{"formula": "Bi2AlS4I", "sg": "C2/m", "xc": "PET-MAD-S 1.6 (machine-learned potential)", "unit cell volume (16 atoms) [Å³]": 417.7, "volume per atom [Å³]": 26.10}
{"formula": "Ba3ZnAs2O", "sg": "P4/mmm", "xc": "PET-MAD-S 1.6 (machine-learned potential)", "unit cell volume [Å³]": 231.5, "number of formula units Z": 1}